crystal; symmetry; case; measured; functional; remark; result
orthorhombic Cs2MgGeS4; Fddd; -; -; r2SCAN + SOC; -; "hole-band spin splitting 0.00 meV; spin-splitting parameter α of the valence band 0.00 eV Å; spin-splitting energy ΔE (CB) 0.00 meV; conduction-band spin-splitting constant α 0.00 eV Å"
chalcopyrite lithium indium telluride; I-42d; -; -; r2SCAN and r2SCAN+rVV10; signs depend on the cell's orientation; "ionic contribution to the electro-optic coefficient r63 -1.38 pm/V; ionic contribution to the electro-optic coefficient r41 -0.41 pm/V"
LiFe6Ge4; R-3m; -; -; r2SCAN meta-GGA; -; incompressibility 125 GPa
monoclinic BiSb3Se6; P2_1/m; bismuth vacancy, defect formation energy minimized over growth conditions; -; r2SCAN+rVV10 with HSE06 band edges; further charges may be stable; "E_form at the VBM (q = +1) 0.91 eV; E_form at the VBM (q = -3) 1.17 eV"
monoclinic V6Cr2Ga; C2/m; -; -; r2SCAN meta-GGA; -; incompressibility 121 GPa
InGa3N4; Cm; N on Ga's site, site 2a at 0.5 0 0.5; -; HSE06 hybrid DFT; further charges may be stable; "(+/2+) defect level above the top of the valence band 0.70 eV; (+/2+) defect level below the bottom of the conduction band 1.48 eV; (0/+) defect level above the top of the valence band 1.49 eV; (0/+) defect level below the bottom of the conduction band 0.69 eV"
In2Te; Cmcm; +1% biaxial strain in the (100) plane; -; r2SCAN meta-GGA; -; wavenumber of the lowest-lying optical phonon at the Brillouin zone centre (negative if imaginary) 19.82 cm^-1
monoclinic LiBC2O4F2·2H2O; P2_1/c; -; -; r2SCAN+rVV10; -; "shear modulus 9.0 GPa; Young's modulus of elasticity 23.6 GPa; negative ratio of transverse to axial strain 0.31; volumetric mass density 1.98 g/cm³; bulk modulus under hydrostatic loading 19.9 GPa; universal anisotropy index A^U 2.0"
ZrGeO4; I41/a; holes; -; r2SCAN + SOC; -; "S (900 K, doping 1e+18 cm⁻³) 882 μV K⁻¹; S (900 K, doping 1e+19 cm⁻³) 683 μV K⁻¹; S (900 K, doping 1e+20 cm⁻³) 485 μV K⁻¹; S (900 K, doping 1e+21 cm⁻³) 288 μV K⁻¹"
rhombohedral KBiHf2O6; R3; -; -; MVS; -; median photon energy of the optical transitions 8.076 eV
orthorhombic Mn2VO5; Pnma; -; -; HSE06, on the structure from r2SCAN+U, of the electrons alone, at long wavelengths; -; "refractive index 2.266; refractive index anisotropy (Δn) 0.261"
monoclinic RbCrTeS; Cm; -; -; DFT (PBEsol); -; average volume per atom 25.4 Å3/atom
orthorhombic Fe2Mo3O8; Cmc2_1; -; Fe2Mo3O8 (kamiokite, P63mc): density = 5.96 g/cm³ (measured specific gravity); r2SCAN+U; -; volumetric mass density 5.98 g/cm³
tetragonal HfRh4Zn2Ga; P4/mmm; -; -; r2SCAN meta-GGA; -; incompressibility 203 GPa
tetragonal Sc2WO6; P4_2/mnm; conduction electrons; -; HSE06 + SOC; -; "S (900 K, doping 1e+18 cm⁻³) -762 μV K⁻¹; S (900 K, doping 1e+19 cm⁻³) -564 μV K⁻¹; S (900 K, doping 1e+20 cm⁻³) -366 μV K⁻¹; S (900 K, doping 1e+21 cm⁻³) -171 μV K⁻¹"
diamond cubic Si; Fd-3m; S on Si's site next to Sn on Si's site; -; HSE06 hybrid DFT; -; "(+/2+) defect level above the top of the valence band 0.61 eV; (+/2+) defect level below the bottom of the conduction band 0.53 eV; (0/+) defect level above the top of the valence band 0.96 eV; (0/+) defect level below the bottom of the conduction band 0.19 eV"
wolframite-type zinc molybdate; -; -; -; r2SCAN meta-GGA; -; "elastic stiffness constant C44 40.1 GPa; elastic stiffness constant C55 69.4 GPa; elastic stiffness constant C66 13.0 GPa; elastic stiffness constant C15 14.5 GPa; elastic stiffness constant C25 12.2 GPa; elastic stiffness constant C35 6.9 GPa"
monoclinic Ca2P2S6; P2_1/c; bromine incorporated on the sulfur sublattice, 4e (0.38, 0.01, 0.76), under optimal growth conditions for forming this defect; -; r2SCAN with HSE06 band edges; -; ΔHf (EF = E_VBM + Eg/2) 1.57 eV
monoclinic BiScBr6; C2; -; -; r2SCAN+rVV10; -; "electric field gradient Vzz at Bi 1.03 ×10²¹ V/m²; EFG asymmetry (Bi) 0.72; magnitude of the Bi quadrupole coupling constant 10.5 MHz; Bi NQR frequency ν_NQR (highest line) 1.67 MHz; electric field gradient Vzz at Sc -0.22 ×10²¹ V/m²; EFG asymmetry (Sc) 0.68"
monoclinic AuMo6Se6; C2/m; -; -; r2SCAN+rVV10; -; total DOS at the Fermi energy calculated with SOC 0.39 per eV per atom
orthorhombic BaZnSn4; Cmcm; -; -; r2SCAN meta-GGA; -; "imaginary part of the interband dielectric function at 3 eV 17; imaginary part of the interband dielectric function at 5 eV 4.6"
Li4Gd3Pb4; Immm; -; -; r2SCAN meta-GGA; -; "unscreened plasma frequency 2.47 eV; root-mean-square Fermi velocity 5.01 ×10⁵ m/s; product of electrical resistivity ρ and carrier mean free path λ 42.1 ×10⁻¹⁶ Ω m²; lowest plasma frequency ωp 1.84 eV; max. plasma freq. 3.24 eV; ρ0λ along the best axis 24.5 ×10⁻¹⁶ Ω m²"
orthorhombic Mo3Co4Si5; Pmm2; -; -; r2SCAN meta-GGA; -; magnetization M 0.00 Bohr magnetons per atom
WSI4; P-1; -; -; HSE06+D3(BJ); -; computed band gap 1.18 eV